Mn3F8 (Cc, No. 9) by r²SCAN+U+rVV10 => formation energy from the elements -2.72 eV/atom
HgWF6 (R-3m) by PBEsol => hole effective mass (harmonic mean over directions) 2.354 m_0
NiMg3O4 (I4/mmm, No. 139) by r²SCAN+U+rVV10 => volume 9.2 Å³ per atom
ordered Hf0.5Ti1.5N (P-3m1, No. 164) by r2SCAN => size of the Ti NMR quadrupolar coupling CQ 5.09 MHz, highest nuclear quadrupole resonance frequency of titanium 1.05 MHz
Ag2CsAsO4 (I-42m, No. 121) by HSE06 => computed lowest direct bandgap 3.05 eV, computed Eg^SOC 2.41 eV
ZnSr2AsP (Cmc21, No. 36), holes by HSE06+SOC => thermopower at room temperature for a doping level of 1e+18 cm⁻³ 404 μV K⁻¹, thermopower at room temperature for a doping level of 1e+19 cm⁻³ 218 μV K⁻¹, thermopower at room temperature for a doping level of 1e+20 cm⁻³ 94 μV K⁻¹, thermopower at room temperature for a doping level of 1e+21 cm⁻³ 39 μV K⁻¹
CsCl-type NdZn(110)/cubic TmMg(110) by r²SCAN+rVV10 => work per unit area to separate the interface into two free surfaces 2.29 J/m2, shortest distance across the interface 2.97 Å, Φ(NdZn) − Φ(TmMg) -0.50 eV
CdCu2Zr (Fm-3m, No. 225) by r2SCAN => volume 16.0 Å³ per atom
Zn3Ag6F14 (P3, No. 143) by r²SCAN shifted to the HSE06 gap => long-wavelength refractive index 2.85, ε_inf 8.13, birefringence Δn at long wavelengths 1.464, Δn(589 nm) 1.219, optical absorption edge at 1 μm⁻¹ (direct transitions only) 0.79 eV, computed absorption onset relative to the band gap 0.00 eV
Li2Te2O5 (Pccn, No. 56) by r2SCAN => mh* (∥ c) 3.2 m_0, hole effective mass along a 3.4 m_0, hole effective mass along [010] 23 m_0
ordered FeRh2In0.5Al0.5 (P4/mmm, No. 123) by r2SCAN => electric field gradient Vzz at Al -0.05 ×10²¹ V/m², Al quadrupolar asymmetry parameter ηQ 0.00, size of the Al NMR quadrupolar coupling CQ 0.193 MHz, highest nuclear quadrupole resonance frequency of aluminum 0.058 MHz
LaZnSbO (P4/nmm), at 300 K by r2SCAN => lattice thermal conductivity κL of an individual 100 nm crystallite along the a axis 3.6 W/mK, lattice contribution to the thermal conductivity along b within one grain of size 100 nm 3.6 W/mK, intragranular κ_lat along the c axis (grain size 100 nm) 0.93 W/mK
Cd2ZnS3 (Imm2), Cd vacancy by r²SCAN with HSE06 band edges (remark: further charges may be stable) => zero-phonon transition energy for electron capture by the q = -1 defect 1.18 eV, lattice reorganization energy λ (e⁻ capture, initial q = -1) 0.51 eV, ⟨ħω⟩ (e⁻ capture, initial q = -1) 19 meV, Huang–Rhys factor (lower bound) for electron capture in the -1 charge state 26.2, classical electron capture barrier ΔEb (initial charge -1) 0.22 eV, vertical emission energy for radiative electron capture by the -1 state 0.67 eV
ordered HgSe0.25S0.75 (Pmn21, No. 31) by r²SCAN+SOC (remark: The undoped crystal's own electrons and holes change the coefficient by 10 μV/K or more up to 10¹⁹ per cm³ at 300 K, up to 10²⁰ at 600 K and up to 10²⁰ at 900 K, and the second set's often at heavier doping and lower temperature too. Those values, of which some even have their sign reversed, hang on the overlap, and on giving electrons and holes the same relaxation time. r2SCAN can close a real gap) => undoped conductivity σ divided by scattering time τ at room temperature 0.83 ×10¹⁸ per Ω m s, undoped conductivity σ divided by scattering time τ at 600 K 2.0 ×10¹⁸ per Ω m s, undoped conductivity σ divided by scattering time τ at 900 K 3.5 ×10¹⁸ per Ω m s
(100) Rh3Ru surface (I4/mmm, No. 139), d_slab = 7.5 Å by WC => average DOS within approximately ±0.2 eV of the Fermi level 1.797 states/eV per atom
Ni4LaB (P6/mmm, No. 191) by r2SCAN => La 5d orbital occupancy per atom 2.4, EF-referenced center of mass of the occupied La 5d partial DOS -3.16 eV, La 4f orbital occupancy per atom 0.3, EF-referenced center of mass of the occupied La 4f partial DOS -2.15 eV, Ni 3d orbital occupancy per atom 8.8, EF-referenced center of mass of the occupied Ni 3d partial DOS -2.11 eV
SiO2 (P1, No. 1) by r2SCAN => shortest Si–O bond length 1.61 Å
SnCrPdO6 (P42nm, No. 102), at T = 300 K by r2SCAN => lattice thermal conductivity 17 W/mK, κ_lat without phonon-isotope scattering 17 W/mK, lattice contribution to the thermal conductivity with 100 nm grains 10 W/mK, phonon thermal diffusivity Dph 6.0 mm²/s, isochoric heat capacity per unit volume 2.82 MJ/(m³ K), heat-capacity-weighted anharmonic phonon linewidth as a percentage of frequency 1.0
TeS (P1, No. 1) by r²SCAN and r²SCAN+rVV10 (remark: signs depend on the cell's orientation) => linear EO (Pockels) coefficient r32 1.60 pm/V, linear EO (Pockels) coefficient r12 1.55 pm/V, linear EO (Pockels) coefficient r51 0.49 pm/V, linear EO (Pockels) coefficient r33 0.44 pm/V, linear EO (Pockels) coefficient r42 -0.34 pm/V, linear EO (Pockels) coefficient r52 -0.09 pm/V
(101) Hf2N2S surface (Immm, No. 71), terminated by Hf over N by r2SCAN => direction-averaged surface stress (tensile positive) 1.5 N/m
amorphous Sn63Ga22Zn15 oxide by r²SCAN+rVV10 (remark: a learned potential made the glass) => ρ 6.26 g/cm3
InCd2AgS4 (Cm, No. 8) by Boltzmann equation in r²SCAN+rVV10 => ratio of coherence conductivity κc to total lattice thermal conductivity κL at room temperature (BTE with the r2SCAN functional) 9.47 %, lattice thermal conductivity anisotropy ratio κ_max/κ_min at room temperature (BTE, r2SCAN) 1.59, worst-direction phonon thermal conductivity kph at room temperature (Boltzmann transport, r2SCAN) 0.95 W/mK, average relative linewidth ⟨Γ/ω⟩ at room temperature from the r2SCAN phonon Boltzmann equation 3.31 %, directionally averaged lattice thermal conductivity κL at room temperature from the r2SCAN phonon BTE 1.14 W/mK
RuTi2Zr (P4mm, No. 99) by PBEsol => room-temperature resistivity 57.4 uOhm cm
NaBaCrCl6 (P312) by r²SCAN+U+rVV10 => θCW -1.5 K